First-principles data

crystal, symmetry, theory, remark, result
MgNbI₄, "R3̄m, No. 166", r2SCAN+D3(BJ), -, density 5.467 g/cm³; mean distance to the nearest neighbour 2.872 Å; lattice constant a 3.945 Å; lattice constant c 42.24 Å; mean distance from the Nb site to its 6 nearest neighbours 2.880 Å
Cu2AuGe, P4/mmm, r²SCAN, -, density 11.45 g/cm³; energy above competing phases 135 meV/atom; cohesive energy 3.67 eV/atom; states at Fermi level 0.26 per eV per atom
amorphous Ga63Zn32Mg5 oxide, -, r2SCAN+rVV10, a learned potential made the glass, density 5.13 g/cm³
MnAl₃Ge, "Cm, No. 8", r²SCAN, -, density 4.56 g/cm³; energy above competing phases 154 meV/atom; cohesive energy 3.60 eV/atom; states at Fermi level 0.37 per eV per atom
K₂Sr₃I₈, "C2/m, No. 12", r2SCAN+rVV10, -, density 3.56 g/cm³; energy above competing phases 39 meV/atom; cohesive energy 3.31 eV/atom
Ti3CrC, C2, r²SCAN, -, density 4.89 g/cm³; energy above competing phases 57 meV/atom; cohesive energy 5.42 eV/atom; states at Fermi level 0.60 per eV per atom
CaHfGe₂, "P2₁/m, No. 11", r²SCAN, -, density 7.18 g/cm³; energy above competing phases 45 meV/atom; cohesive energy 4.74 eV/atom; states at Fermi level 0.32 per eV per atom
Ba2Sm2MnFe3O11, P1, r²SCAN, -, density 6.73 g/cm³; energy above competing phases 43 meV/atom
V4Si, P42/m, r²SCAN, -, density 5.98 g/cm³; energy above competing phases 3 meV/atom; cohesive energy 5.09 eV/atom; states at Fermi level 1.32 per eV per atom
a-Ge₃₆Se₃₅Te₂₉, -, r2SCAN+rVV10, a learned potential made the glass, density 4.865 g/cm³; Young's modulus 21.363 GPa; mean coordination 2.713; mean bond length 2.508 Å; formation energy -0.082 eV/atom
Cu₅₀Ti₂₁B₁₉Nb₁₀ metallic glass, -, r²SCAN, a learned potential made the glass, density 7.139 g/cm³; mean bond length 2.579 Å; formation energy -0.0647 eV/atom
a-Se₆₀Sb₂₃Ga₁₇, -, r2SCAN+rVV10, a learned potential made the glass, density 5.00 g/cm³
W₅OsSi₂, "P4mm, No. 99", LDA, -, density 16.82 g/cm³; energy above competing phases 116 meV/atom; states at Fermi level 0.71 per eV per atom
BaLaAsO, "Pmc2₁, No. 26", r2SCAN+rVV10, elastically unstable, density 5.16 g/cm³
amorphous Ge49Te51, -, r2SCAN+rVV10, a learned potential made the glass, density 5.52 g/cm³
a-Al₂O₃-Nb₂O₅-HfO₂-Ta₂O₅ (molar ratio 37.7:19.7:36.1:6.6), -, r2SCAN+rVV10, a learned potential made the glass, density 5.656 g/cm³; Young's modulus 127.613 GPa; mean coordination of the cations 5.495; mean bond length 1.957 Å; formation energy -3.205 eV/atom